Ir3La2Ge4 [Cmcm] was studied in r2SCAN, where its magnetic moment equals 0.00 μB/formula unit.
AuIF8 [P-1] was studied in r²SCAN+D4, where its magnetic moment equals 0.00 μB/formula unit.
AlCu5Co2 [R-3m] was studied in SOGGA (remark: another spin order may be lower), where its magnetic moment equals 3.08 μB/formula unit.
Within SCAN, TiMnPb2Si2 [C2/m] (remark: another spin order may be lower) is found to have a magnetic moment of 3.67 μB/formula unit.
Within PBE, Ni3Co3Pd2Fe [P31m] (remark: another spin order may be lower) is found to have a magnetic moment of 10.47 μB/formula unit.
Within r²SCAN+U, V2FeSbO8 [Cmmm] is found to have a magnetic moment of 0.00 μB/formula unit.
KGdSeS [P2/m] was studied in LDA+U+SOC (remark: another spin order may be lower), where its magnetic moment equals 6.95 μB/formula unit.
Rh8Sr3O16 [Pmm2] was studied in r2SCAN (remark: the magnetic order is undecided), where its magnetic moment equals 0.00 μB/formula unit.
Within r2SCAN, Co3F14 [P-3] is found to have a magnetic moment of 7.00 μB/formula unit.
InS [Cm] was studied in r²SCAN+rVV10, where its magnetic moment equals 0.00 μB/formula unit.
Within r²SCANh, Pb2Mg3K2 [Ibam] is found to have a magnetic moment of 0.00 μB/formula unit.
AgBa2LiB2S6 [P21/c] was studied in HSE06, where its magnetic moment equals 0.00 μB/formula unit.
Within r²SCAN+rVV10, SrSe3 [Pca21] is found to have a magnetic moment of 0.00 μB/formula unit.
Within r2SCAN, Ag3PF6Te [R-3] is found to have a magnetic moment of 0.00 μB/formula unit.
zinc-blende GaP [F-43m] was studied in HSE06+D3, where its magnetic moment equals 0.00 μB/formula unit.
Within PBEsol, GaAlCo12Ta2 [I4/mmm] (remark: another spin order may be lower) is found to have a magnetic moment of 10.92 μB/formula unit.
CaCo2Ge2 [I4/mmm] was studied in r2SCAN, where its magnetic moment equals 0.00 μB/formula unit.
EuOCl [R-3m] was studied in r²SCAN+rVV10 (remark: the magnetic order is undecided), where its magnetic moment equals 6.0 μB/formula unit.
Within r2SCAN, Sc6Ge2CSe3 [C2/m] is found to have a magnetic moment of 0.00 μB/formula unit.
Within LDA (VWN), FeB [Pnma] is found to have a magnetic moment of 1.08 μB/formula unit.
Within r²SCAN+rVV10, SnHf2S6 [P-3m1] is found to have a magnetic moment of 0.00 μB/formula unit.
Within r2SCAN, ZnIrBa [P4/nmm] is found to have a magnetic moment of 0.00 μB/formula unit.
Within r2SCAN, Na4O2F5 [C2/m] is found to have a magnetic moment of 1.00 μB/formula unit.
Sn2CaBa [Pmmn] was studied in PBE, where its magnetic moment equals 0.00 μB/formula unit.
CrFeSb4 [P2/m] was studied in r2SCAN, where its magnetic moment equals 0.00 μB/formula unit.
MnMgC2O6 [R-3] was studied in PBEsol (remark: other calculations of this phase find no net moment), where its magnetic moment equals 5.0 μB/formula unit.
Ir2Np [Fd-3m] was studied in PBEsol, where its magnetic moment equals 3.26 μB/formula unit.
Within r²SCAN+rVV10, GaMgIO6 [P312] is found to have a magnetic moment of 0.00 μB/formula unit.
Within r2SCAN, Cu3BO3 [R-3c] is found to have a magnetic moment of 0.00 μB/formula unit.
Within r2SCAN, Ga2Sr3ON2 [I4/mmm] is found to have a magnetic moment of 0.00 μB/formula unit.
Sc4TaC4Br [P63/mmc] was studied in r2SCAN, where its magnetic moment equals 0.00 μB/formula unit.
Within r2SCAN, Cd4CuSe5 [I-4] is found to have a magnetic moment of 0.00 μB/formula unit.